Ce3N4 [I-43d, No. 220] was studied in r²SCAN, where its density ρ equals 7.77 g cm⁻³, its ΔE vs. competing phases equals 85 meV per atom and its cohesive energy E_c equals 5.94 eV/atom.